Simulation summary

We ran r2SCAN+rVV10 on cubic YNi₂ (100) deposited on cubic strontium oxide (100) (remark: this method failed a lab check: work of separation) and found that its work of separation is 1.35 J/m².

We ran DFT-r2SCAN on rhombohedral Y₂Fe₈Os₃Be₆ (R3̄m) and found that its largest atomic moment is 2.72 μB, its magnetisation is 0.95 T, its size of the spin polarisation at Fermi level is 31 % and its lead of parallel spins over the best other order is 30 meV per magnetic atom.

We ran DFT-HSE06 on CaPtF6 (R-3) and found that its calculated band gap is 4.97 eV.

When AuBrF2 (C2/m) is calculated with r2SCAN+rVV10, the energy above hull is 7 meV/atom, the cohesive energy is 2.63 eV/atom, the density is 6.72 g/cm³ and the formation energy with spin-orbit coupling is -0.876 eV/atom.

We ran DFT-HSE06 on monoclinic Cs₂CrVBr₆ (C2/m) and found that its calculated least direct gap is 2.88 eV.

We ran G₀W₀@r2SCAN (with r2SCAN's spin-orbit coupling added) on α-NaFeO2-type potassium bismuth sulfide and found that its calculated least direct gap by G0W0 with spin-orbit coupling is 2.11 eV and its calculated excess of the least direct gap over the band gap by G0W0 with spin-orbit coupling is 0.33 eV.

When the interface between NbNi₃ and SiGe (001) is calculated with r2SCAN with HSE06 band edges (remark: this method failed its lab check), the electron barrier is 0.76 eV and the hole barrier is 0.28 eV.

When a substitutional nitrogen atom (N_Ge) in hexagonal-diamond germanium is calculated with r2SCAN with HSE06 band edges, the transition level above valence band (0/-1) is 0.12 eV and the transition level below conduction band (0/-1) is 0.27 eV.

We ran DFT-r2SCAN on tetragonal ScHf₂InN (P4/mmm) and found that its resistivity times mean free path along worst axis is 15.5 ×10⁻¹⁶ Ω m².

We ran DFT-r2SCAN on the 57Fe Mössbauer effect in monoclinic Fe₃Pd₆Pt (P2₁/m) and found that its mean isomer shift against α-iron is 0.18 mm/s.

We ran r2SCAN+rVV10 with HSE06 band edges on a titanium diselenide contact to ML zirconium triselenide (remark: this method failed a lab check: a barrier's change between two contacts, against spectra) and found that its electron barrier is 0.825 eV and its hole barrier is 0.399 eV.

We ran DFT-r2SCAN on tetragonal ScRh₂B₂ (I4/mmm) and found that its absorption of a small sphere in water (400 to 700 nm) is 17 μm²/μm³ and its absorption of a small sphere in water (700 to 1350 nm) is 5.2 μm²/μm³.

When trigonal Cd₃Mg₅S₆Se₂ (P3m1) is calculated with DFT-r2SCAN, the lowest optical phonon at the zone centre (negative if imaginary) is 22.58 cm⁻¹.

We ran DFT-r2SCAN on the O 1s level in trigonal Ag₂GaAlO₄ (P3̄m1) (reference: IrO2, in space group 136) and found that its binding energy from the valence band top is 529.23 eV, its binding energy shift is -0.77 eV, its initial state part of the shift is -2.26 eV and its screening part of the shift is 1.49 eV.

When a randomly mixed alloy of Gd₂Si₀.₇₅Ge₀.₂₅O₅ (P2₁/c) is calculated with DFT-r2SCAN, the energy of formation is -3.45 eV per atom.

We ran GW (G₀W₀@r2SCAN) on triclinic CaB₂O(OH)₆·2H₂O (P1̄) and found that its calculated band gap is 9.00 eV.